Calculated properties

- InGd2Ge2 [P4/mbm]: r²SCAN logarithmic volume derivative of the magnetic moment 0.04, B 67.8 GPa
- Hf4Co2Cu [R-3m]: GAM formation energy from the elements 0.11 eV/atom
- RhNa2N [Immm]: r²SCAN V/N 17.6 Å^3/atom
- ZrMnRh2 [Fm-3m]: r²SCAN reflection dip wavelength λ_dip 740 nm, dip reflectivity R_dip 52 %